| Compound | Space group | Method | Result |
|---|---|---|---|
| Hf2CTe | R-3m, No. 166 | DFT (PBEsol) | theoretical electronic band gap 0.00 eV |
| LaTeF | P4/nmm, No. 129 | hybrid DFT (HSE06) | theoretical smallest valence-to-conduction band separation at the same k-point 1.33 eV; theoretical SOC-corrected band gap 1.01 eV; theoretical SOC-corrected minimum direct gap 1.01 eV |